{"formula": "Zn7CdSe8", "sg": "F-43m, no. 216", "case": "Li atom occupying a Cd lattice site (LiCd), in the growth that favours it most", "xc": "r2SCAN with HSE06 band edges", "formation energy with Fermi level at valence band top (charge +1) [eV]": 1.05, "formation energy with Fermi level at valence band top (charge 0) [eV]": 0.89, "formation energy with Fermi level at valence band top (charge -1) [eV]": 1.01}
{"formula": "SnPtCa2O6", "sg": "P2_1/c, no. 14", "case": "N atom occupying an O lattice site (NO), site 4e at 0.14 0.2 0.45, in the growth that favours it most", "xc": "r2SCAN with HSE06 band edges", "formation energy with Fermi level at valence band top (charge +2) [eV]": 3.67, "formation energy with Fermi level at valence band top (charge 0) [eV]": 4.05, "formation energy with Fermi level at valence band top (charge -1) [eV]": 5.90}
{"formula": "bixbyite scandium sesquioxide", "case": "Mg at an interstitial site (Mg_i), in the growth that favours it most", "xc": "r2SCAN with HSE06 band edges", "remark": "further charges may be stable", "formation energy with Fermi level at valence band top (charge +2) [eV]": -5.76, "formation energy with Fermi level at valence band top (charge +1) [eV]": -1.13, "formation energy with Fermi level at valence band top (charge 0) [eV]": 3.84}
{"formula": "Nb4CsBr11", "sg": "Pmma, no. 51", "case": "S atom occupying a Br lattice site (SBr), site 4j at 0.09 0.5 0.22, in the growth that favours it most", "xc": "r2SCAN+rVV10 with HSE06 band edges", "formation energy with Fermi level at valence band top (charge +1) [eV]": 0.50, "formation energy with Fermi level at valence band top (charge 0) [eV]": 0.55, "formation energy with Fermi level at valence band top (charge -1) [eV]": 1.43}